Computed values

Ba3 Ir2 O9 [R$\bar{3}$c, No. 167] | r²SCAN | m*$_{DOS}$ (electrons): 16 m_e | CB effective density of states at 300 K: 1.6e+21 per cm³ | energy offset of the next same-spin conduction band: 0.00 eV | hole mass: 4.5 m_e | hole DOS effective mass: 11 m_e | N$_{v}$ at 300 K: 9.5e+20 per cm³
Si1 Ta7 [P4/mbm, No. 127] | r²SCAN | crystal density: 15.37 g/cc | E$_{hull}$ (compound itself excluded from the hull): 112 meV per atom | cohesive energy of the solid: 7.68 eV per atom | N(E$_{F}$): 0.90 per eV per atom
manganese diselenide [R$\bar{3}$m, No. 166] | HSE06 | calculated band gap: 0.00 eV
YTe2 [P4/nmm], neutral Te-on-Y antisite, 24-atom cell | PBEsol (remark: doubtful: the cell's symmetry or starting geometry may have kept it from a lower structure) | mean density of states in a window of roughly ±0.4 eV centred on E$_{F}$: 0.318 states/eV per atom
Eu/Ga$_{2}$AsSb (001) stack | r2SCAN with HSE06 band edges (remark: this method failed a lab check: a barrier's change between two contacts on one III–V crystal; this method failed a lab check: a barrier's change between two nitrides or other such compounds on Si or Ge) | Schottky barrier to the conduction band: -0.236 eV | Schottky barrier to the valence band: 0.648 eV
Si2 Y2 Zn1 [Immm, No. 71] | r²SCAN | crystal density: 4.909 g/cc | mean nearest-neighbor separation: 2.678 Å | length of lattice vector a: 4.072 Å | cell parameter along the b axis: 5.664 Å | lattice parameter c: 8.781 Å
Mn4 P2 Y1 [P4$_{2}$/mnm, No. 136] | PBEsol+DMFT at 600 K with a fixed double counting | DMFT magnetic-ion character of the band-edge states (lesser of the two edge values, 0 if there is no gap or a broad band defines it): 0.00 % | average long-lived magnetic moment of the Mn atoms from DMFT: 2.16 μ_B
NaGeAsO5 [C2/c] | r²SCAN | E above hull: 58 meV per atom | cohesive energy of the solid: 4.41 eV per atom | crystal density: 4.80 g/cc
Al2 B2 O7 Sr1 [R$\bar{3}$c, No. 167] | r²SCAN | bulk modulus: 104 GPa
Li1 Pb2 S5 U1 [Cmc2$_{1}$, No. 36] | r2SCAN+rVV10 shifted to the HSE06 gap | calculated E$_{onset}$ − E$_{g}$: 0.48 eV | E$_{onset}$ (direct absorption, α = 10/μm): 2.66 eV | direct absorption coefficient at 589 nm: 1.1 per μm | ideal solar cell efficiency η (thickness L = 0.5 μm, direct absorption): 18.6 %
Al1 As6 Nb3 O24 [R3, No. 146] | r²SCAN | E above hull: 0.0 meV per atom | cohesive energy of the solid: 5.13 eV per atom | crystal density: 3.72 g/cc
Al11 N1 O15 [P1, No. 1], C-for-N substitution, at the defect's most favorable μ limit | r2SCAN with HSE06 band edges | formation energy (E$_{F}$ = E$_{g}$/2): 2.53 eV
Ac1 Cu1 S5 U1 [C2/c, No. 15] | r2SCAN+rVV10 | volume per atom: 24.2 Å^3/atom
In2 Rh3 Zn1 [P4/mmm, No. 123] | r²SCAN | bare conduction-electron plasma energy E$_{p}$: 4.51 eV | smallest principal Drude plasma energy ħω_p: 4.06 eV | lowest plasmon excitation energy: 12.92 eV | Q$_{LSP}$ (−ε′/ε″) at 633 nm: 0.02 | α$_{s}$ (opaque sample): 45 % | visible transmittance T$_{vis}$ at a film thickness of 10 nm: 25 %
kröhnkite (Na$_{2}$Cu(SO$_{4}$)$_{2}$·2H$_{2}$O) | HSE06 | calculated band gap: 4.24 eV
TlAg5Te4 [Immm] | r2SCAN+rVV10 | interband part of Im ε(ω) at a photon energy of 3 eV: 11 | interband part of Im ε(ω) at a photon energy of 5 eV: 7.4